Computed values

formula	symmetry	functional	result
tetragonal MnSe (manganese(II) selenide)	I-4m2	LDA	volume of the unit cell 89.83 Å³; number of formula units Z 2
trigonal Ga2TeSe	P-3m1	vdW-DF-cx	unit cell volume (8 atoms) 218.2 Å³; volume per atom 27.27 Å³
trigonal NaMgInBr6	P-31c	r2SCAN+rVV10	unit cell volume 515.5 Å³; number of formula units Z 2
monoclinic BiCuF8	P2_1/c	HSE06+D3	volume of the unit cell 550.0 Å³; number of formula units Z 4; volume per atom 13.75 Å³
tetragonal PbCd4Se5	I4/mmm	PET-MAD-S 1.6 (machine-learned potential)	unit cell volume 486.6 Å³; number of atoms in the cell 20
YFe2B2	I4/mmm	r²SCAN	cell volume 119.2 Å³; number of atoms in the cell 10
hexagonal KLaS2 (potassium lanthanum sulfide)	P6_3/mmc	PBEsol	cell volume 225.9 Å³; number of formula units Z 2; volume per atom 28.24 Å³
rhombohedral AlSCl	R3m	PET-OMat-S+D3(BJ) (machine-learned potential)	cell volume (hexagonal axes) 208.5 Å³; number of formula units Z 3